DFT results

With DFT (r2SCAN), we obtain for BaGeF6 in R-3m a modulus of rigidity of 27.6 GPa, a Young's modulus of 71.9 GPa, a transverse contraction ratio of 0.30, a ρ_calc of 4.87 g cm⁻³, a bulk modulus (K) of 59.8 GPa and a universal anisotropy index A^U of 0.64. Experimentally, it has a density of 4.56 g/cm³.
With DFT (r2SCAN), we obtain for inverse spinel Mg2SnO4 in Imma a modulus of rigidity of 75 GPa and a Young's modulus of 192 GPa.
With DFT (r2SCAN), we obtain for Li3Sc(BO3)2 in #14 a modulus of rigidity of 53.9 GPa, a Young's modulus of 137 GPa, a transverse contraction ratio of 0.27, a ρ_calc of 2.65 g cm⁻³, a bulk modulus (K) of 98.1 GPa and a universal anisotropy index A^U of 0.61.
With DFT (r2SCAN), we obtain for La3ScAg4 in #123 a modulus of rigidity of 18.5 GPa, a Young's modulus of 50.4 GPa, a transverse contraction ratio of 0.36, a ρ_calc of 7.26 g cm⁻³, a bulk modulus (K) of 58.8 GPa and a universal anisotropy index A^U of 1.1.
With DFT (r2SCAN), we obtain for Cu3Cr3Te8 in #166 a modulus of rigidity of 20 GPa and a Young's modulus of 54 GPa.
With r2SCAN+U, we obtain for La11V12O36 in P1 a modulus of rigidity of 84 GPa and a Young's modulus of 218 GPa.
With r2SCAN+rVV10, we obtain for C11H11FO2 in #4 a modulus of rigidity of 5.6 GPa, a Young's modulus of 14.6 GPa, a transverse contraction ratio of 0.31, a ρ_calc of 1.52 g cm⁻³, a bulk modulus (K) of 12.4 GPa and a universal anisotropy index A^U of 0.81.
Calculations on Sr2IrPt3Ga4 in #115 with DFT (r2SCAN) yield a modulus of rigidity of 38.1 GPa, a Young's modulus of 103 GPa, a transverse contraction ratio of 0.35, a ρ_calc of 10.5 g cm⁻³, a bulk modulus (K) of 112 GPa and a universal anisotropy index A^U of 0.16.
With DFT (r2SCAN), we obtain for Ba3Au2Al7 in #166 a modulus of rigidity of 33.6 GPa, a Young's modulus of 83.8 GPa, a transverse contraction ratio of 0.25, a ρ_calc of 5.84 g cm⁻³, a bulk modulus (K) of 54.9 GPa and a universal anisotropy index A^U of 0.13.
With DFT (r2SCAN), we obtain for InAlMoO6 in P42nm a modulus of rigidity of 96.6 GPa, a Young's modulus of 251 GPa, a transverse contraction ratio of 0.30, a ρ_calc of 5.67 g cm⁻³, a bulk modulus (K) of 210 GPa and a universal anisotropy index A^U of 1.1.
Calculations on NiOsIr in #44 with DFT (r2SCAN) yield a modulus of rigidity of 194 GPa and a Young's modulus of 491 GPa.
Calculations on Gd2Co3Zn14 in R-3m with DFT (r2SCAN) yield a modulus of rigidity of 55.8 GPa, a Young's modulus of 141 GPa, a transverse contraction ratio of 0.27, a ρ_calc of 8.21 g cm⁻³, a bulk modulus (K) of 101 GPa and a universal anisotropy index A^U of 0.14.
Calculations on LiBaGe2 in #62 with DFT (r2SCAN) yield a modulus of rigidity of 27 GPa and a Young's modulus of 66 GPa.
With DFT (r2SCAN), we obtain for BaSbF7 in #2 a modulus of rigidity of 16 GPa and a Young's modulus of 42 GPa.
Calculations on RbSmS2 in R-3m with r2SCAN+rVV10 yield a modulus of rigidity of 29 GPa and a Young's modulus of 71 GPa.
With DFT (r2SCAN), we obtain for Sr5Ga2As in #140 a modulus of rigidity of 16.8 GPa, a Young's modulus of 42.3 GPa, a transverse contraction ratio of 0.26, a ρ_calc of 4.09 g cm⁻³, a bulk modulus (K) of 29.3 GPa and a universal anisotropy index A^U of 0.74.
Calculations on BaFeGa3 in Pm-3m with DFT (r2SCAN) yield a modulus of rigidity of 44.4 GPa, a Young's modulus of 108 GPa, a transverse contraction ratio of 0.21, a ρ_calc of 6.29 g cm⁻³, a bulk modulus (K) of 62.3 GPa and a universal anisotropy index A^U of 1.4.
Calculations on Cd8Si8Sb15Te in C2 with DFT (PBEsol) yield a modulus of rigidity of 21 GPa and a Young's modulus of 55 GPa.
With r2SCAN+U, we obtain for CaMnFe4O8 in R3m a modulus of rigidity of 46 GPa and a Young's modulus of 126 GPa.
Calculations on K2NaInSb2 in #64 with r2SCAN+rVV10 yield a modulus of rigidity of 13.4 GPa, a Young's modulus of 33.6 GPa, a transverse contraction ratio of 0.26, a ρ_calc of 3.82 g cm⁻³, a bulk modulus (K) of 22.8 GPa and a universal anisotropy index A^U of 0.45. In the lab, K2NaInSb2 (phase not stated) shows a density of 3.784 g/cm³ (calculated from X-ray cell).
Calculations on Hf3Zr2Bi2 in #12 with DFT (r2SCAN) yield a modulus of rigidity of 46.7 GPa, a Young's modulus of 122 GPa, a transverse contraction ratio of 0.30, a ρ_calc of 11.4 g cm⁻³, a bulk modulus (K) of 102 GPa and a universal anisotropy index A^U of 1.1.
Calculations on HfMnIr2 in P4/mmm with DFT (r2SCAN) yield a modulus of rigidity of 102 GPa, a Young's modulus of 264 GPa, a transverse contraction ratio of 0.30, a ρ_calc of 16.5 g cm⁻³ and a universal anisotropy index A^U of 0.73.
With DFT (r2SCAN), we obtain for Nd2AlGe6 in C2/m a modulus of rigidity of 45.9 GPa, a Young's modulus of 115 GPa, a transverse contraction ratio of 0.26, a ρ_calc of 6.54 g cm⁻³, a bulk modulus (K) of 79.3 GPa and a universal anisotropy index A^U of 0.45.
Calculations on alpha-Na2MgPb with DFT (r2SCAN) yield a modulus of rigidity of 18.7 GPa, a Young's modulus of 44.2 GPa, a transverse contraction ratio of 0.18, a ρ_calc of 4.05 g cm⁻³, a bulk modulus (K) of 22.1 GPa and a universal anisotropy index A^U of 0.53.